First-principles data

At the r2SCAN level, Y<sub>3</sub>Ni<sub>2</sub> in Cmmm, No. 65 shows a μ<sub>0M</sub> of 0.061 T and a P(E<sub>F</sub>) of -3 %.
At the r2SCAN level, LaPd<sub>4</sub>Bi in F-43m, No. 216 shows an average volume per atom of 19.5 Å³/atom.
At the r²SCAN with HSE06 band edges level, a Zn antisite on the Be site in Zn<sub>3</sub>BeSe<sub>4</sub> in I-42m, No. 121 (in the growth that favours it most) shows a formation energy in the 0 charge state with the Fermi level at the valence band maximum of 0.05 eV.
According to r2SCAN, Ca<sub>2</sub>Zn<sub>2</sub>Ga in Immm, No. 71 has a plasma energy ħω_p of 4.49 eV, an rms Fermi velocity ⟨v_F²⟩^(1/2) of 6.80 ×10⁵ m/s, a ρ<sub>0</sub> × λ of 17.4 ×10⁻¹⁶ Ω m², a smallest principal plasma frequency of 3.81 eV, a largest principal plasma frequency of 5.04 eV and a resistivity–mean free path product along the best axis of 14.4 ×10⁻¹⁶ Ω m².
At the r²SCAN+rVV10 level, the V<sub>2</sub>B<sub>3</sub>(010) (Cmcm)/HfO<sub>2</sub>(100) (P4<sub>2</sub>/nmc) interface shows a shortest distance across the interface of 1.87 Å and an interface dipole of 0.853 eV.
At the r2SCAN level, GaAlTeO<sub>6</sub> in P4<sub>2</sub>nm, No. 102 shows an average electron effective mass of 0.36 mₑ.
At the rVV10 level, a 2D form of Ni<sub>5</sub>SiSe<sub>2</sub> in I4/mmm, No. 139 (3 layers) shows an energy of cleavage of 0.62 J m-2.
At the PBEsol level, Ti<sub>2</sub>CuZn in I4/mmm, No. 139 shows a D<sub>calc</sub> of 6.549 g/cm^3, an average nearest-neighbour interatomic distance of 2.719 Å, an a-axis lattice constant of 3.845 Å, a c lattice constant of 7.707 Å and a mean distance d<sub>avg</sub> of the 12 nearest atoms from the Cu site of 2.721 Å.
At the r²SCAN+rVV10 level, PdH2S4O14 in P21/c shows a maximum phonon frequency of 3092 cm-1, a highest zone-centre LO frequency of 3092 cm-1, a first moment of the normalized phonon density of states of 626 cm-1, a Debye characteristic temperature from the first moment of the phonon spectrum of 1201 K, a largest phonon band gap of 1503 cm-1 and a zero-point energy of 116.4 meV atom⁻¹.
According to r2SCAN, AgGa5S8 in P-42m has an electron DOS effective mass of 0.26 mₑ, a 300 K effective density of conduction-band states N<sub>C</sub> of 3.3e+18 per cm³, an energy distance from the lowest conduction band to the next of 0.69 eV, an effective mass (holes) of 1.2 mₑ, a m<sub>h</sub>* (DOS) of 4.6 mₑ and a VB effective density of states at 300 K of 2.5e+20 per cm³.
At the r2SCAN level, Cs<sub>3</sub>NaTl<sub>2</sub>F<sub>9</sub> in P-3m1, No. 164 shows a closest Tl–F contact distance of 2.22 Å, a closest Na–F contact distance of 2.32 Å and a closest Cs–F contact distance of 3.17 Å.
According to r2SCAN, Ca<sub>3</sub>Ag<sub>2</sub>In in Cmmm, No. 65 (remark: metallic, and in good metals electrons carry most of the heat) has a K/μ of 1.95, a P-wave velocity V<sub>P</sub> of 3.75 km s⁻¹, a shear wave velocity of 2.07 km s⁻¹, an average sound speed v<sub>avg</sub> of 2.31 km s⁻¹, a T<sub>Debye</sub> of 232 K and a minimum phonon thermal conductivity of 0.50 W/m-K.